Simulation summary

## tin(II) selenide in Cmcm
r2SCAN+rVV10 results
layer ionisation energy: 5.19 eV
layer electron affinity: 3.34 eV
layer thickness between outermost nuclei: 2.19 Å
layer spacing in the crystal: 5.74 Å
shortest contact between layers: 3.84 Å